Simulation summary

r2SCAN predicts that Cu$_{4}$Rb$_{3}$O$_{8}$ in #2 has a unit cell volume of 250.5 Å³, a number of atoms in the cell of 15 and a volume per atom of 16.70 Å³.